Calculated properties

orthorhombic Co2NiSiO4 [Fmm2] / OFR2 / magnetic moment 0.75 Bohr magnetons per atom
rhombohedral YB(0001) surface [R-3m] / DFT (r2SCAN) / meta-GGA (r2SCAN) adsorption energy for *H -1.07 eV
AgRhS2 [P-3m1], on the lattice of NaRhS2 / DFT (r2SCAN) (remark: doubtful) / orientationally averaged electronic relative permittivity εr,∞ 18.81 / directionally averaged long-wavelength refractive index 4.337
triclinic Ag2Ga2STe3 [P1] / DFT (r2SCAN) / cell volume per atom 28.1 Å³/atom
cubic titanium(IV) selenide [Fd-3m] / DFT (r2SCAN) / ρ 5.046 g/cm³ / average nearest-neighbour interatomic distance 2.561 Å / lattice constant a 10.27 Å / average distance d_avg from Se to the 3 nearest atoms 2.561 Å [experiment: TiSe2 (hexagonal, P-3m1): density 5.26 g/cm³]
tetragonal BaO2 [I4/mmm], Cs on Ba's site / r²SCAN, against HSE06's band edges / acceptor CTL w.r.t. VBM 1.31 eV / deepest defect level measured from the nearest band edge 1.31 eV / defect luminescence band maximum 1.28 eV / classical barrier for nonradiative carrier capture 0.33 eV
orthorhombic Mg3CdO4 [Pmn21] / DFT (r2SCAN) / B/G 2.90 / compressional wave velocity 6.59 km/s / transverse sound velocity 3.20 km/s / mean sound speed 3.60 km/s / Debye temperature TD 458 K / κph,min 1.3 W/(m·K)
monoclinic Co15GaB16 [Cm], single gallium impurity atom / DFT (r2SCAN) / solution energy E_sol of the solute 2.01 eV / E_sol(dopant) at the solubility limit 2.07 eV / dopant relaxation volume 4.8 Å³